r2SCAN+rVV10 predicts that Hg₇Se₅Te₂ (space group R3̄m, No. 166) has a unit cell volume (hexagonal axes) of 1026 Å³, a number of atoms in the cell of 42 and a volume per atom of 24.43 Å³. r2SCAN gives HoMo₂SbO₉ (space group C2/c, No. 15) a unit cell volume of 1603 Å³ and a number of formula units Z of 8. GFN1-xTB (tight binding) gives Ga₂Al₄P₅As (space group P3m1, No. 156) a cell volume V of 261.9 Å³ and a number of formula units Z of 1. r2SCAN predicts that TbScNi₂Sb₂ (space group P4̄m2, No. 115) has a unit-cell volume (Z = 1) of 120.0 Å³. GFN1-xTB (tight binding) predicts that spinel CdGa2O4 (space group Fd-3m) has a unit-cell volume of 688.3 Å³ and a number of atoms in the cell of 56. MACE-MPA-0 (machine-learned potential) predicts that RbKAg₈Te₃Se₃ (space group Pmm2, No. 25) has a volume of the unit cell of 433.3 Å³ and a number of formula units Z of 1. r2SCAN+rVV10 predicts that Ba2MnScS5 (space group Cmc21) has a cell volume V (36 atoms) of 887.4 Å³. r2SCAN gives rocksaline MgMoN₂ a unit-cell volume (Z = 2) of 77.12 Å³. HSE06 predicts that K2AuH5 (space group I4mm) has a conventional cell volume (16 atoms) of 281.9 Å³. HSE06 predicts that BaCaAg₂As₂ (space group P3̄m1, No. 164) has a conventional cell volume of 150.1 Å³ and a number of formula units Z of 1. GFN1-xTB (tight binding) gives B₃PAs₂ (space group Imm2, No. 44) a conventional cell volume of 152.2 Å³ and a number of formula units Z of 2. MACE-MPA-0 (machine-learned potential) predicts that Zr₂MoAu (space group P4/mmm, No. 123) has a cell volume V (Z = 1) of 76.89 Å³. r2SCAN predicts that KBe₂F₅ (space group P31m, No. 157) has a unit-cell volume (Z = 1) of 98.80 Å³. PBE predicts that ZrSn₂SiO₈ (space group Cm, No. 8) has a cell volume V (24 atoms) of 649.5 Å³. SevenNet-l3i5 (machine-learned potential) gives NbZrCN (space group P3m1, No. 156) a unit-cell volume of 47.80 Å³, a number of atoms in the cell of 4 and a volume per atom of 11.95 Å³. PBEsol predicts that half-Heusler LiAlGe has a cell volume V of 211.3 Å³, a number of atoms in the cell of 12 and a volume per atom of 17.61 Å³. r2SCAN predicts that high-pressure clinoenstatite (MgSiO₃) has a cell volume of 403.6 Å³ and a number of formula units Z of 8. MACE-MPA-0 (a learned potential that was trained on PBE), at its own relaxed structure and not DFT's gives alpha-Zn₂SiO₄ a unit cell volume (hexagonal axes) of 1639 Å³ and a number of formula units Z of 18. CHGNet 0.3.0 (machine-learned potential) gives MgZnW2O8 (space group P2) a unit cell volume of 138.3 Å³ and a number of formula units Z of 1. r2SCAN+rVV10 gives K₆Te₂Se (space group Immm, No. 71) a unit cell volume of 755.3 Å³, a number of atoms in the cell of 18 and a volume per atom of 41.96 Å³. HSE06 predicts that CsInCl₃ (space group I4/m, No. 87) has a unit cell volume of 3342 Å³ and a number of atoms in the cell of 100. r2SCAN predicts that Co₂PtS₄ (space group Fd3̄m, No. 227) has a conventional cell volume (Z = 8) of 859.0 Å³. r2SCAN predicts that LuThS2 (space group R-3m) has a conventional cell volume (hexagonal axes) of 257.2 Å³, a number of formula units Z of 3 and a volume per atom of 21.43 Å³. vdW-DF-cx gives Te (space group Pm3̄m, No. 221) a unit cell volume (1 atom) of 32.43 Å³ and a volume per atom of 32.43 Å³. PET-OMat-S (machine-learned potential) predicts that CrMoB8 (space group C2/m) has a cell volume of 160.4 Å³ and a number of formula units Z of 2. r2SCAN predicts that NiPtZnIn (space group F4̄3m, No. 216) has a cell volume V (16 atoms) of 237.8 Å³ and a volume per atom of 14.86 Å³. r2SCAN predicts that D019 Ni₃In has a conventional cell volume (8 atoms) of 101.7 Å³. PBEsol predicts that Sc₃RuCo₂Ga₃ (space group P6̄2m, No. 189) has a unit cell volume (9 atoms) of 137.5 Å³. r2SCAN gives MgHg₃STe₃ (space group R3m, No. 160) a conventional cell volume (hexagonal axes) of 784.2 Å³ and a number of formula units Z of 3. r2SCAN predicts that Hf₂Bi₂N (space group P3̄m1, No. 164) has a volume of the unit cell of 109.6 Å³ and a number of formula units Z of 1. r2SCAN gives CaPt2In7 (space group I4/mmm) a unit-cell volume (20 atoms) of 474.2 Å³. LDA predicts that Se (space group P3₁21, No. 152) has a conventional cell volume of 69.25 Å³ and a number of atoms in the cell of 3.